DFT results

r²SCAN predicts that metavariscite-type InPO4·2H2O has an electron effective mass for density of states calculations of 0.51 m_e, a CB effective density of states at 300 K of 9e+18 cm⁻³, a spacing of the two lowest CBs of 1.17 eV, a hole effective mass m_p* of 15 m_e, a density of states effective mass of holes of 12 m_e and an effective density of states in the valence band at 300 K of 1.1e+21 cm⁻³.